Computed values

monoclinic CsAsOF4 (P21/c)
functional: r2SCAN
C46: -3.9 GPa

ZrCuGeAs (P4/nmm)
functional: r2SCAN
ħω_p (intraband, unscreened): 3.08 eV
lowest of the three principal unscreened plasma energies: 1.77 eV
position of the lowest plasmon resonance: 18.15 eV
total solar absorptance of an opaque surface: 47 %
light transmittance τv of a 10 nm layer: 22 %
hyperbolic bandwidth: 0.00 eV

β-TaNO, +1.5% shear deformation between [001] and [010]
functional: r2SCAN
E(ε) − E(0): 0.860 meV/atom
stress in shear: 1.720 GPa

SrAs2O4 (C2)
functional: r2SCAN+rVV10
average Bader volume of Sr: 17.1 Å³
average Bader volume of As: 20.5 Å³
average Bader volume of O: 15.7 Å³

monoclinic Ag2Mg2SeO6 (C2/m)
functional: r2SCAN
C46: 0.3 GPa

orthorhombic FePd2 (Fddd)
functional: PBEsol+DMFT at 600 K with a fixed double counting
relative DMFT spectral weight of the magnetic ions at the poorer gap edge (taken as 0 for no gap or a gap set by a wide band): 0.00 %
mean persistent Fe moment (DMFT): 2.95 μ_B

tetragonal Y5Ga3 (P4/ncc)
functional: r2SCAN
interstitial electron count per f.u.: 0.07

hexagonal LaRh3B2 (P6/mmm)
functional: r2SCAN
optical reflectivity R at 450 nm: 44 %
optical reflectivity R at 550 nm: 48 %
optical reflectivity R at 633 nm: 55 %
optical reflectivity R at 650 nm: 56 %

orthorhombic Ti2Pd5Au (Pbam)
functional: r2SCAN
D(EF) with spin-orbit interaction: 0.80 per eV per atom

monoclinic Fe7Ga3 (C2/m)
functional: r2SCAN
shear modulus of elasticity: 49.4 GPa
E-modulus: 134 GPa
negative ratio of transverse to axial strain: 0.35
volumetric mass density: 8.06 g/cm^3
K: 150 GPa
universal anisotropy: 11

cubic ScTiNi4 (F-43m)
functional: r2SCAN
lowest zone-centre optic mode frequency (negative when imaginary): 76.14 1/cm

GaCl3 (C2/m)
functional: r2SCAN0
computed smallest direct gap: 6.93 eV

monoclinic BaSrCa3O5 (Cm)
functional: r2SCAN
remark: doubtful
direction-averaged hole mass mh (harmonic mean): 0.949 m0

BaGd2Si3O10 (P21/m)
functional: r2SCAN
Si 3p PDOS per atom integrated over occupied states: 0.9
VBM-referenced center of mass of the occupied Si 3p partial DOS: -3.96 eV
O 2p PDOS per atom integrated over occupied states: 5.1
VBM-referenced center of mass of the occupied O 2p partial DOS: -2.27 eV

hexagonal KBeSb (P63/mmc)
functional: r2SCAN+SOC
electron effective mass m*: 0.48 m0

Rh3Sn (Pm-3m)
functional: PBEsol+DMFT
largest screened d-shell local moment in the paramagnetic phase: 0.096 μ_B
instantaneous d-shell moment (maximum over sites): 1.231 μ_B
quasiparticle mass enhancement factor m*/mb: 1.183

tetragonal ScTiCoRu (P4mm)
functional: r2SCAN
reflection dip wavelength λ_dip: 660 nm
reflectivity at the dip: 50 %

rhombohedral Ca3Ta2O8 (R-3m)
functional: SevenNet-0 (machine-learned potential)
lowest zone-centre optic mode frequency (negative when imaginary): -78.89 1/cm

Eu2PI (R-3m), (10-11) surface, ending in half a plane of I over Eu
functional: r2SCAN+rVV10
outward relaxation of surface I atoms relative to the slab center: 0.09 Å

orthorhombic MnHf2MoN2 (Pmma), double counting: following, bands: pbesol, kelvin: 600
functional: PBEsol+DMFT at 600 K, paramagnetic
energy gap from paramagnetic DMFT: 0.0 eV
mass renormalisation factor within DMFT: 1.63
Sommerfeld constant per formula unit calculated within DMFT: 9.5 mJ/(mol K²)
long-lived local magnetic moment (DMFT): 0.85 μ_B
instantaneous local moment from dynamical mean-field theory: 2.27 μ_B

beta-NaFeO2-type MgSiN2
functional: r2SCAN
atomic volume: 10.6 Å^3/atom

monolayer α-In2Se3 (tetrahedral In down) in contact with PtTe2
functional: r2SCAN+rVV10 with HSE06 band edges
remark: this method failed a lab check: a barrier's change between two contacts, against spectra
n-type barrier height: 0.340 eV
p-type barrier height: 1.20 eV

Sc8CAs3Se4 (R-3m)
functional: r2SCAN
⟨ε2^inter⟩ (800–2500 nm): 3.7

tetragonal Ag4TiTe4 (I-42m)
functional: r2SCAN+rVV10
square root of the c-axis mean-square displacement (MSD) of Ag at 298 K: 0.177 Å
root mean square atomic displacement (Ag, ⊥ c, 298 K): 0.177 Å
square root of the c-axis mean-square displacement (MSD) of Ti at 298 K: 0.110 Å
root mean square atomic displacement (Ti, ⊥ c, 298 K): 0.107 Å
square root of the c-axis mean-square displacement (MSD) of Te at 298 K: 0.154 Å
root mean square atomic displacement (Te, ⊥ c, 298 K): 0.148 Å

RbGdMnO3 (Cmcm)
functional: r2SCAN+U
net magnetic moment μ: 0.00 Bohr magnetons per atom

tetragonal MgFeSn4 (I4/mcm)
functional: r2SCAN
Fe 3d PDOS per atom integrated over occupied states: 6.9
occupied Fe 3d band center relative to the Fermi level: -2.34 eV
Sn 5s PDOS per atom integrated over occupied states: 1.6
occupied Sn 5s band center relative to the Fermi level: -7.09 eV
Sn 5p PDOS per atom integrated over occupied states: 2.7
occupied Sn 5p band center relative to the Fermi level: -3.34 eV

orthorhombic Ba3TaP3O (Pnma)
functional: derived from AMSET without the carriers' screening of phonons (r2SCAN's bands fitted to HSE06's, with spin-orbit coupling), and from the phonons' Boltzmann equation (r2SCAN+rVV10)
peak p-type ZT at 600 K with the lattice thermal conductivity scaled from 300 K: 0.096

orthorhombic FeNi5Pt6 (Immm)
functional: r2SCAN
density of states at the Fermi level: 0.89 per eV per atom

orthorhombic BeCu2PbSe4 (Ama2)
functional: BEEF-vdW
density of states N(E) averaged over approximately EF ± 0.4 eV: 0.417 states/eV per atom

BaLa2IrO6(O2) (P2/m), 193Ir Mössbauer spectrum
functional: r2SCAN
Ir isomer shift relative to Ir metal: 0.88 mm/s

hexagonal TiMnGe (P-62m)
functional: r2SCAN
optical reflectivity R at 450 nm: 48 %
optical reflectivity R at 550 nm: 48 %
optical reflectivity R at 633 nm: 58 %
optical reflectivity R at 650 nm: 57 %

monoclinic Bi2InO4F (C2/m), (010)-oriented surface, t_film = 8.5 Å
functional: HSE06
computed band-gap energy: 2.85 eV